Simulation summary

Within DFT (r2SCAN), Gd3MgO (Pm-3m) is found to have a single-crystal elastic constant C11 of 112 GPa, a single-crystal elastic constant C12 of 44.2 GPa and a single-crystal elastic constant C44 of 44.2 GPa.